When Au2In2B [Immm] is calculated with DFT-r2SCAN, the crystal density is 10.86 g/cm3, the nearest-neighbor distance averaged over all atoms is 2.490 Å, the cell parameter a is 2.967 Å, the b-axis lattice constant is 7.333 Å, the lattice constant c is 8.920 Å and the average Au-site bond length (2 nearest neighbors) is 2.172 Å.

When titanium arsenide (Ti$_{2}$As) [P4/nmm] (in the unit cell of Sc$_{2}$As) is calculated with mBEEF, the average DOS within approximately ±0.2 eV of the Fermi level is 1.129 states/eV per atom.

We ran r2SCAN with HSE06 band edges on F on O's site in AgI3O8 [Pnc2] (site 4c at 0.08 0.25 0.41, in equilibrium with the phases into which the crystal would decompose) and found that its midgap formation energy is 0.95 eV.

When NaScC$_2$N$_4$ [Pbcn] is calculated with DFT-r2SCAN, the electric field gradient V$_{zz}$ at Na is 0.59 ×10²¹ V/m², the electric field gradient asymmetry η at the sodium nucleus is 0.87, the absolute value of eQV_zz/h at the sodium nucleus is 1.48 MHz, the highest-frequency Na NQR line is 0.828 MHz, the electric field gradient V$_{zz}$ at Sc is 0.68 ×10²¹ V/m² and the electric field gradient asymmetry η at the scandium nucleus is 0.85.

When the Zr-Pd-Ga-Bi compound Zr$_{2}$Pd$_{2}$GaBi [I$\bar{4}$2d] is calculated with DFT-r2SCAN, the maximum longitudinal piezoelectric stress coefficient is 0.19 C/m2, the maximum longitudinal piezoelectric strain constant is 1.5 pC/N, the maximum shear piezoelectric charge constant is 3.1 pC/N, the absolute value of the hydrostatic piezoelectric charge coefficient is 0.0 pC/N, the maximum longitudinal piezoelectric voltage coefficient is 7.1 mV m/N and the largest electromechanical coupling k_t² is 0.1 %.

When Rb$_{2}$In$_{2}$SiGe$_{3}$O$_{12}$ [P1] is calculated with SevenNet-0 (machine-learned potential), the lowest zone-center optical phonon frequency (negative if imaginary) is 57.24 cm-1.

We ran r2SCAN+rVV10 on orthorhombic YGe$_{3}$(010)/cubic AlSb(100) (remark: this method failed a lab check: work of separation) and found that its interfacial work of separation is 1.68 J/m².

When RbOsCl2F6 [Pmmn] is calculated with r2SCAN+rVV10, the paramagnetic Curie–Weiss temperature is -6.0 K.

We ran r2SCAN+U on cobalt platinum tin oxide (CoPtSnO$_{6}$) [P4$_{2}$nm] and found that its 3d-projected electron count per Co site in the occupied bands is 6.8, its occupied Co 3d band center relative to the Fermi level is -4.91 eV, its 5d-projected electron count per Pt site in the occupied bands is 7.3, its occupied Pt 5d band center relative to the Fermi level is -4.39 eV, its 5s-projected electron count per Sn site in the occupied bands is 0.6 and its occupied Sn 5s band center relative to the Fermi level is -6.96 eV.

We ran r2SCAN+U on yttrium cobalt manganese oxide (Y$_{4}$Co$_{3}$MnO$_{14}$) [R$\bar{3}$m] (remark: the magnetic order is undecided) and found that its total magnetic moment per atom is 0.18 μ_B/atom.

When a neutral O interstitial in NaSeAsS [Cc] (32-atom cell, from the pure elements) is calculated with DFT-r2SCAN, the defect formation enthalpy ΔH$_{f}$ is -0.68 eV.

When the Nb-Ni compound NbNi [P4/nmm] is calculated with PET-OMat-S (machine-learned potential), the lowest zone-center optical phonon frequency (negative if imaginary) is 147.7 cm-1.